Task: estimate the r2SCAN result for HgMn(SeCN)$_{4}$ (space group I$\bar{4}$).
Answer: manganese electric field gradient (V$_{zz}$) 0.56 ×10²¹ V/m², asymmetry parameter of the electric field gradient at Mn 0.00, magnitude of C$_{Q}$(Mn) 4.46 MHz, frequency of the uppermost Mn NQR line 1.34 MHz and asymmetry parameter of the electric field gradient at C 0.01

Q: What does r2SCAN give for VMo$_{2}$Si$_{6}$ (space group C222)?
A: The vanadium electric field gradient (V$_{zz}$) is -2.02 ×10²¹ V/m², the asymmetry parameter of the electric field gradient at V is 0.32, the magnitude of C$_{Q}$(V) is 2.54 MHz, the frequency of the uppermost V NQR line is 0.540 MHz, the molybdenum electric field gradient (V$_{zz}$) is -3.46 ×10²¹ V/m² and the asymmetry parameter of the electric field gradient at Mo is 0.19.